r²SCAN run on rhombohedral Fe6Co (R-3m, #166) finished: shear modulus G = 66 GPa
r²SCAN+rVV10 run on monoclinic PtSnSe4 (P2/m, #10), T/K = 600 finished: phononic part of the thermal conductivity = 6.5 W/(m·K), κ_lat without phonon-isotope scattering = 6.6 W/(m·K), lattice thermal conductivity including grain-boundary scattering (100 nm grains) = 4.5 W/(m·K), phonon thermal diffusivity = 3.8 mm²/s, isochoric volumetric heat capacity = 1.72 MJ/(m³ K), anharmonic phonon linewidth as a percentage of phonon frequency (weighted by heat capacity) = 1.7
the study of adsorption in BEEF-vdW (on RPBE's structures) run on D022 tantalum trialuminide(112) surface finished: standard deviation of the oxygen adsorption energy over the BEEF-vdW ensemble = 0.31 eV
r²SCAN+rVV10 run on Cs3TlCe2S6 (C2/m) finished: volume = 31.3 Å3/atom
mBEEF run on orthorhombic ZnInNO (Pca2_1, #29) finished: median optical excitation energy = 5.403 eV
r²SCAN+rVV10 shifted to the HSE06 gap run on monoclinic Rb2AcNpTe4 (P2/m, #10) finished: calculated absorption onset energy minus bandgap = 0.34 eV, photon energy at which the direct absorption coefficient reaches 10 μm⁻¹ = 2.66 eV, linear absorption coefficient (direct transitions, 589 nm) = 0.52 per μm, theoretical maximum power conversion efficiency of a 0.5 μm thick solar cell from direct absorption = 16.4 %
r²SCAN run on Cr5B2 (Cmmm), no spin finished: formation enthalpy = -0.12 eV/atom
r²SCAN run on monoclinic Ag4Au3Sn2 (C2/m, #12) finished: colour parameter L* = 89, CIE a* = 0.00, CIELAB b* (+ yellow, − blue) = 6, colour coordinate C* (CIELAB) = 6